DFT results

compound; symmetry; theory; remark; result
Y2TiO5; Cmcm, orthorhombic; PBE; -; "unit-cell volume (32 atoms) 473.0 Å³; volume per atom 14.78 Å³"
InGa2P3; Pmm2, orthorhombic; GFN1-xTB (tight binding); -; "volume of the conventional unit cell (Z = 2) 281.0 Å³; volume per atom 23.42 Å³"
LiRhSb; P4/nmm; r²SCAN; -; "cell volume V (Z = 2) 110.0 Å³; volume per atom 18.33 Å³"
MgGeN2; P3m1; PET-OMat-S (machine-learned potential); -; unit cell volume (4 atoms) 49.34 Å³
titanium disulfide; P-3m1, trigonal; GFN1-xTB (tight binding); doubtful: it relaxed to a cell whose proportions differ from the given one's by over 8%; cell volume (3 atoms) 51.95 Å³
GeZr2TiO8; Cmm2, orthorhombic; PBEsol; -; "cell volume 270.6 Å³; number of formula units Z 2; volume per atom 11.27 Å³"
Pd2Si3; P63/mmc, hexagonal; LDA; -; "unit-cell volume 153.0 Å³; number of atoms in the cell 10"
BaFe2O4; P31m; r2SCAN+U; -; "cell volume V (Z = 4) 443.5 Å³; volume per atom 15.84 Å³"
AuCoP; P4/nmm; SOGGA; -; "volume of the conventional unit cell (6 atoms) 79.68 Å³; volume per atom 13.28 Å³"
BaAl2HfO6; R32; PBE; -; "unit-cell volume (hexagonal axes, Z = 3) 335.0 Å³; volume per atom 11.17 Å³"
PdIrSi2; Pmm2, orthorhombic; PBEsol; -; "unit cell volume 164.0 Å³; number of formula units Z 3; volume per atom 13.66 Å³"
PbCuAs2O7; P21/c; r²SCAN; -; "conventional cell volume 612.5 Å³; number of formula units Z 4; volume per atom 13.92 Å³"
Cs2NiFeO4; C2, monoclinic; r2SCAN+U; -; cell volume V (32 atoms) 579.2 Å³
Ti3Ni4; I4/mmm, tetragonal; r²SCAN; -; conventional cell volume (Z = 2) 181.2 Å³
Sc4P3S; Cmmm, orthorhombic; r²SCAN; -; "unit cell volume (Z = 2) 296.4 Å³; volume per atom 18.52 Å³"
NaAgCdSe2; P3m1, trigonal; r²SCAN; -; unit-cell volume (5 atoms) 121.0 Å³
RbMgAuSe2; P2/c, monoclinic; optB86b-vdW; -; cell volume V (10 atoms) 277.3 Å³
Ti2Nb3; R-3m, rhombohedral; PBEsol; -; "conventional cell volume (hexagonal axes, 15 atoms) 256.2 Å³; volume per atom 17.08 Å³"
Ba2CoZnO2S2; P3m1, trigonal; BEEF-vdW; -; "volume of the conventional unit cell (8 atoms) 174.9 Å³; volume per atom 21.87 Å³"
Ag16BiAl7B8Se32; P1, triclinic; r2SCANh; -; "cell volume 1411 Å³; number of formula units Z 1; volume per atom 22.05 Å³"
In5P2As3; R3m, rhombohedral; PBEsol; -; "cell volume V (hexagonal axes) 810.9 Å³; number of atoms in the cell 30; volume per atom 27.03 Å³"
Li2SnGeO4; Cm, monoclinic; r²SCAN; -; "volume of the conventional unit cell 194.7 Å³; number of atoms in the cell 16"
NaBaSnSbO6; F-43m, cubic; HSE06; -; "volume of the conventional unit cell 520.0 Å³; number of atoms in the cell 40"
hexagonal PtPb; -; PET-OMat-S (machine-learned potential); -; "cell volume 92.98 Å³; number of atoms in the cell 4"